Computed values

Task: estimate the r2SCAN+rVV10 result for orthorhombic AuCuGeSe3 [Pca2_1].
Answer: volume of the conventional unit cell 568.3 Å³ and number of atoms in the cell 24

Q: What does r2SCAN+U give for hexagonal nickel(II) chloride [P6_3mc]?
A: The volume of the conventional unit cell is 127.0 Å³ and the number of atoms in the cell is 6.

Q: What does MACE-MPA-0 (machine-learned potential) give for monoclinic SnGeSi2O8 [Pm]?
A: The volume of the conventional unit cell is 114.6 Å³ and the number of formula units Z is 1.

Q: What does DFT-PBE give for orthorhombic ordered Hf0.8Zr0.2N [Immm]?
A: The volume of the conventional unit cell (20 atoms) is 236.2 Å³.

Q: What does DFT-r2SCAN give for tetragonal barium cobalt nickel phosphide Ba2CoNi3P8 [P-4m2]?
A: The volume of the conventional unit cell (14 atoms) is 243.5 Å³ and the volume per atom is 17.39 Å³.

Q: What does DFT-r2SCAN give for monoclinic AcNaH2F6 [C2/c]?
A: The volume of the conventional unit cell (40 atoms) is 498.0 Å³ and the volume per atom is 12.45 Å³.

Q: What does vdW-DF3-opt2 give for cubic intermetallic W3Ir [Pm-3n]?
A: The volume of the conventional unit cell is 124.5 Å³, the number of formula units Z is 2 and the volume per atom is 15.56 Å³.

Q: What does r2SCAN+rVV10 give for orthorhombic gadolinium copper tin telluride GdCuSnTe3 [Cmcm]?
A: The volume of the conventional unit cell (24 atoms) is 683.3 Å³.

Q: What does r2SCAN+U+rVV10 give for hexagonal cesium nickel tungsten chloride CsNiWCl6 [P-6m2]?
A: The volume of the conventional unit cell is 532.6 Å³, the number of formula units Z is 2 and the volume per atom is 29.59 Å³.

Task: estimate the DFT-r2SCAN result for hexagonal strontium palladium arsenide SrPdAs [P6_3/mmc].
Answer: volume of the conventional unit cell 142.3 Å³, number of atoms in the cell 6 and volume per atom 23.72 Å³

Task: estimate the DFT-PBEsol result for Mn5Fe2Co3 [P4/mmm].
Answer: volume of the conventional unit cell 109.1 Å³ and number of atoms in the cell 10

Task: estimate the DFT-r2SCAN result for monoclinic TlBa7V16O64Se8 [Pm].
Answer: volume of the conventional unit cell 2719 Å³ and number of atoms in the cell 192